Computed values

compound & space group & case & method & share of κ$_{lat}$ due to interband phonon tunnelling at room temperature (r2SCAN, Boltzmann equation, mass substitution on one element) [%] & Γ$_{4ph}$/Γ$_{total}$ of heat-carrying phonons at room temperature (r2SCAN, BTE, mass of one element changed) [%] & κ-weighted median phonon MFP at room temperature with mass substitution on one element (Boltzmann transport, r2SCAN meta-GGA) [nm] & BTE-calculated LTC along the a axis at room temperature using r2SCAN with one element assigned a different mass [W/m·K] & b-axis lattice thermal conductivity at room temperature (BTE, r2SCAN) with the atomic mass of one element changed [W/m·K] & c-axis lattice thermal conductivity at room temperature from the Boltzmann transport equation in r2SCAN with the atomic mass of one element altered [W/m·K] \\
\hline
zincblende Ge$_{0.5}$Si$_{0.5}$ & #216 & temperature: 300, mass of: Si, mass: 72.6 & Boltzmann equation in r2SCAN, with Si's mass set to 72.6 & 0.00 & 8.0 & 298.9 & 79.25 & 79.25 & 79.25 \\
BaYbHf2O6 & Pmn21 & temperature: 300, mass of: Yb, mass: 40.0 & Boltzmann equation in r2SCAN, with Yb's mass set to 40 & 12.55 & 4.6 & 28.9 & 3.93 & 3.87 & 4.14 \\
SnBe$_2$SiP$_4$ & #82 & temperature: 300, mass of: Sn, mass: 28.1 & Boltzmann equation in r2SCAN, with Sn's mass set to 28.1 & 0.17 & 5.2 & 349.5 & 75.73 & 75.73 & 66.81 \\
holmium scandium oxide Ho$_3$ScO$_6$ & #148 & temperature: 300, mass of: Ho, mass: 88.9 & Boltzmann equation in r2SCAN, with Ho's mass set to 88.9 & 3.67 & 2.1 & 98.2 & 13.67 & 13.67 & 12.57 \\